Computed values

Compound	Symmetry	System	Theory	Result
Mg4 Mn1 Se5	I-4	at 300 K	r²SCAN+rVV10	a-axis phonon thermal conductivity κ<sub>ph</sub> 16 W m-1 K-1; lattice thermal conductivity along [010] 16 W m-1 K-1; lattice thermal conductivity along [001] 15 W m-1 K-1
δ-WO<sub>3</sub>	-	at 600 K	r²SCAN	lattice thermal conductivity 3.9 W m-1 K-1; phonon thermal conductivity of the isotopically pure crystal 3.9 W m-1 K-1; lattice thermal conductivity of a polycrystal with 100 nm grains 3.6 W m-1 K-1; lattice heat diffusivity 1.4 mm²/s; volumetric heat capacity at constant volume 2.79 MJ/(m³ K); heat-capacity-weighted anharmonic phonon linewidth as a percentage of frequency 4.0
chalcopyrite ZnSnSb<sub>2</sub>	-	at 600 K	r²SCAN+rVV10	lattice thermal conductivity 5.2 W m-1 K-1; phonon thermal conductivity of the isotopically pure crystal 5.3 W m-1 K-1; lattice thermal conductivity of a polycrystal with 100 nm grains 2.9 W m-1 K-1; lattice heat diffusivity 4.0 mm²/s; volumetric heat capacity at constant volume 1.32 MJ/(m³ K); heat-capacity-weighted anharmonic phonon linewidth as a percentage of frequency 2.1
yavapaiite-type BaGe(PO<sub>4</sub>)<sub>2</sub>	-	at 600 K	r²SCAN	a-axis phonon thermal conductivity κ<sub>ph</sub> 1.7 W m-1 K-1; lattice thermal conductivity along [010] 2.6 W m-1 K-1; lattice thermal conductivity along [001] 1.3 W m-1 K-1